Computed values

r2SCAN, harmonic run on C15b GdMgNi4 finished: first phonon band gap edge ratio from r2SCAN (upper/lower, 1 when there is no gap) = 1.09, zero-point energy (ZPE) calculated with r2SCAN = 33.1 meV/atom, S_vib(298 K, r2SCAN) = 188.4 J/(mol K)
r2SCAN, harmonic run on Ta (Pm-3n) finished: first phonon band gap edge ratio from r2SCAN (upper/lower, 1 when there is no gap) = 1, zero-point energy (ZPE) calculated with r2SCAN = 22.9 meV/atom, S_vib(298 K, r2SCAN) = 40.4 J/(mol K) [measured: Ta (bcc, Im-3m): standard entropy 41.51 J/(mol K) (298 K)]
r2SCAN, harmonic run on tetragonal ordered Mg0.25Zn0.75O (#139) finished: first phonon band gap edge ratio from r2SCAN (upper/lower, 1 when there is no gap) = 1, zero-point energy (ZPE) calculated with r2SCAN = 55.9 meV/atom, S_vib(298 K, r2SCAN) = 41.6 J/(mol K)
r2SCAN+rVV10, harmonic run on cubic VTc2Ge (#225) finished: first phonon band gap edge ratio from r2SCAN (upper/lower, 1 when there is no gap) = 1, zero-point energy (ZPE) calculated with r2SCAN = 37.0 meV/atom, S_vib(298 K, r2SCAN) = 112.4 J/(mol K)
r2SCAN, harmonic run on rhombohedral CaHfO3 (#148) finished: first phonon band gap edge ratio from r2SCAN (upper/lower, 1 when there is no gap) = 1.02, zero-point energy (ZPE) calculated with r2SCAN = 62.6 meV/atom, S_vib(298 K, r2SCAN) = 100.0 J/(mol K) [measured: CaHfO3 (Pnma): standard entropy 100.5 J/(mol K) (298 K)]
r2SCAN, harmonic run on hexagonal MnNi3Ge2 (#194) finished: first phonon band gap edge ratio from r2SCAN (upper/lower, 1 when there is no gap) = 1, zero-point energy (ZPE) calculated with r2SCAN = 32.1 meV/atom, S_vib(298 K, r2SCAN) = 193.8 J/(mol K)
r2SCAN+rVV10, harmonic run on monoclinic Ba2GaPbN (#11) finished: first phonon band gap edge ratio from r2SCAN (upper/lower, 1 when there is no gap) = 1.3, zero-point energy (ZPE) calculated with r2SCAN = 26.8 meV/atom, S_vib(298 K, r2SCAN) = 210.0 J/(mol K)
r2SCAN, harmonic run on trigonal Au (#165) finished: first phonon band gap edge ratio from r2SCAN (upper/lower, 1 when there is no gap) = 1, zero-point energy (ZPE) calculated with r2SCAN = 15.5 meV/atom, S_vib(298 K, r2SCAN) = 50.4 J/(mol K) [measured: Au (fcc, Fm-3m): standard entropy 11.32 cal/(mol K)]
r2SCAN, harmonic run on orthorhombic CuSbSe (#31) finished: first phonon band gap edge ratio from r2SCAN (upper/lower, 1 when there is no gap) = 1, zero-point energy (ZPE) calculated with r2SCAN = 22.6 meV/atom, S_vib(298 K, r2SCAN) = 123.3 J/(mol K)
r2SCAN, harmonic run on orthorhombic La4As3Se (#65), element: Se finished: first phonon band gap edge ratio from r2SCAN (upper/lower, 1 when there is no gap) = 1, zero-point energy (ZPE) calculated with r2SCAN = 22.9 meV/atom, S_vib(298 K, r2SCAN) = 316.0 J/(mol K), centroid of the Se-projected phonon DOS calculated with r2SCAN = 130 cm-1, r²SCAN average force constant of selenium = 82 N/m, one-dimensional root-mean-square displacement of selenium at 0 K from r2SCAN = 0.0421 angstrom
r2SCAN, harmonic run on orthorhombic CsK2Fe8Te8 (#71) finished: first phonon band gap edge ratio from r2SCAN (upper/lower, 1 when there is no gap) = 1, zero-point energy (ZPE) calculated with r2SCAN = 23.2 meV/atom, S_vib(298 K, r2SCAN) = 794 J/(mol K)
harmonic phonons (r2SCAN, with PBEsol+U's Born charges) run on tetragonal ZnCoS2 (#115) finished: first phonon band gap edge ratio from r2SCAN (upper/lower, 1 when there is no gap) = 1.32, zero-point energy (ZPE) calculated with r2SCAN = 41.6 meV/atom, S_vib(298 K, r2SCAN) = 112.0 J/(mol K), r2SCAN harmonic phonon heat capacity at 298 K = 89.2 J/(mol K)
r2SCAN, harmonic run on cubic ScTiRu2 (#225) finished: first phonon band gap edge ratio from r2SCAN (upper/lower, 1 when there is no gap) = 1.03, zero-point energy (ZPE) calculated with r2SCAN = 37.0 meV/atom, S_vib(298 K, r2SCAN) = 113.2 J/(mol K)
r2SCAN+rVV10, harmonic run on hexagonal Ti2Ge (#189) finished: first phonon band gap edge ratio from r2SCAN (upper/lower, 1 when there is no gap) = 1.05, zero-point energy (ZPE) calculated with r2SCAN = 41.4 meV/atom, S_vib(298 K, r2SCAN) = 77.7 J/(mol K)
r2SCAN, harmonic run on orthorhombic PtGa (#62) finished: first phonon band gap edge ratio from r2SCAN (upper/lower, 1 when there is no gap) = 1, zero-point energy (ZPE) calculated with r2SCAN = 25.3 meV/atom, S_vib(298 K, r2SCAN) = 77.6 J/(mol K)
r2SCAN, harmonic run on tetragonal CeCmO4 (#123) finished: first phonon band gap edge ratio from r2SCAN (upper/lower, 1 when there is no gap) = 1, zero-point energy (ZPE) calculated with r2SCAN = 54.1 meV/atom, S_vib(298 K, r2SCAN) = 2.72 k_B per atom
r2SCAN, harmonic run on tetragonal Dy2Pt2Pb (#127) finished: first phonon band gap edge ratio from r2SCAN (upper/lower, 1 when there is no gap) = 1, zero-point energy (ZPE) calculated with r2SCAN = 15.7 meV/atom, S_vib(298 K, r2SCAN) = 246.5 J/(mol K)
r2SCAN, harmonic run on LiPtBi (F-43m) finished: first phonon band gap edge ratio from r2SCAN (upper/lower, 1 when there is no gap) = 2.19, zero-point energy (ZPE) calculated with r2SCAN = 28.4 meV/atom, S_vib(298 K, r2SCAN) = 119.1 J/(mol K)
r2SCAN, harmonic run on calcium ferrite-type CaAl2O4 finished: first phonon band gap edge ratio from r2SCAN (upper/lower, 1 when there is no gap) = 1, zero-point energy (ZPE) calculated with r2SCAN = 82.0 meV/atom, S_vib(298 K, r2SCAN) = 86.8 J/(mol K) [measured: CaAl2O4 (orthorhombic): standard entropy 114 J/(mol K)]
r2SCAN, harmonic run on Zr4TiN5 (I4/m) finished: first phonon band gap edge ratio from r2SCAN (upper/lower, 1 when there is no gap) = 1.53, zero-point energy (ZPE) calculated with r2SCAN = 62.3 meV/atom, S_vib(298 K, r2SCAN) = 192 J/(mol K)
r2SCAN, harmonic run on trigonal Ba4Nb2O9 (#150) finished: first phonon band gap edge ratio from r2SCAN (upper/lower, 1 when there is no gap) = 1.03, zero-point energy (ZPE) calculated with r2SCAN = 53.1 meV/atom, S_vib(298 K, r2SCAN) = 393 J/(mol K)
r2SCAN, harmonic run on HfC (P63/mmc) finished: first phonon band gap edge ratio from r2SCAN (upper/lower, 1 when there is no gap) = 1.44, zero-point energy (ZPE) calculated with r2SCAN = 66.5 meV/atom, S_vib(298 K, r2SCAN) = 40.0 J/(mol K) [measured: HfC (Fm-3m): standard entropy 41.21 J/(mol K) (298 K)]
harmonic phonons (r2SCAN, with PBEsol+U's Born charges) run on monoclinic Ga4V2O9 (#12) finished: first phonon band gap edge ratio from r2SCAN (upper/lower, 1 when there is no gap) = 1, zero-point energy (ZPE) calculated with r2SCAN = 72.3 meV/atom, S_vib(298 K, r2SCAN) = 256 J/(mol K), r2SCAN harmonic phonon heat capacity at 298 K = 276 J/(mol K)
r2SCAN, harmonic run on SrLa2Mn6Ge6 (I4/mmm) finished: first phonon band gap edge ratio from r2SCAN (upper/lower, 1 when there is no gap) = 1, zero-point energy (ZPE) calculated with r2SCAN = 28.8 meV/atom, S_vib(298 K, r2SCAN) = 522 J/(mol K)
r2SCAN, harmonic run on hexagonal V2AlB6 (#191) finished: first phonon band gap edge ratio from r2SCAN (upper/lower, 1 when there is no gap) = 1.02, zero-point energy (ZPE) calculated with r2SCAN = 100.7 meV/atom, S_vib(298 K, r2SCAN) = 95.4 J/(mol K)
r2SCAN, harmonic run on tetragonal MgAl2SiAs4 (#121) finished: first phonon band gap edge ratio from r2SCAN (upper/lower, 1 when there is no gap) = 1.28, zero-point energy (ZPE) calculated with r2SCAN = 43.7 meV/atom, S_vib(298 K, r2SCAN) = 218.4 J/(mol K)
r2SCAN, harmonic run on monoclinic V3Ni7 (#12) finished: first phonon band gap edge ratio from r2SCAN (upper/lower, 1 when there is no gap) = 1, zero-point energy (ZPE) calculated with r2SCAN = 39.6 meV/atom, S_vib(298 K, r2SCAN) = 264 J/(mol K), volumetric lattice heat capacity C_V/V at 298 K from r2SCAN harmonic phonons = 3.422 MJ/(m³·K)
r2SCAN, harmonic run on wurtzite-derived ZnTiN2, element: Zn finished: first phonon band gap edge ratio from r2SCAN (upper/lower, 1 when there is no gap) = 1.18, zero-point energy (ZPE) calculated with r2SCAN = 72.3 meV/atom, S_vib(298 K, r2SCAN) = 71.6 J/(mol K), centroid of the Zn-projected phonon DOS calculated with r2SCAN = 169 cm-1, r²SCAN average force constant of zinc = 134 N/m, one-dimensional root-mean-square displacement of zinc at 0 K from r2SCAN = 0.0422 angstrom
r2SCAN+rVV10, harmonic run on trigonal Bi8Mo7Se14S12 (#143) finished: first phonon band gap edge ratio from r2SCAN (upper/lower, 1 when there is no gap) = 1.1, zero-point energy (ZPE) calculated with r2SCAN = 36.1 meV/atom, S_vib(298 K, r2SCAN) = 1394 J/(mol K)
r2SCAN+rVV10, harmonic run on antifluorite K2S finished: first phonon band gap edge ratio from r2SCAN (upper/lower, 1 when there is no gap) = 1.06, zero-point energy (ZPE) calculated with r2SCAN = 24.3 meV/atom, S_vib(298 K, r2SCAN) = 116.4 J/(mol K)
harmonic phonons (r2SCAN, with PBEsol+U's Born charges) run on tetragonal ZnCoSe2 (#115) finished: first phonon band gap edge ratio from r2SCAN (upper/lower, 1 when there is no gap) = 1, zero-point energy (ZPE) calculated with r2SCAN = 30.3 meV/atom, S_vib(298 K, r2SCAN) = 138.8 J/(mol K), r2SCAN harmonic phonon heat capacity at 298 K = 94.0 J/(mol K)
r2SCAN+rVV10, harmonic run on monoclinic SiBr2Cl (#12) (remark: relaxed again to a volume 9% smaller than its try's) finished: first phonon band gap edge ratio from r2SCAN (upper/lower, 1 when there is no gap) = 1.18, zero-point energy (ZPE) calculated with r2SCAN = 36.3 meV/atom, S_vib(298 K, r2SCAN) = 162.4 J/(mol K)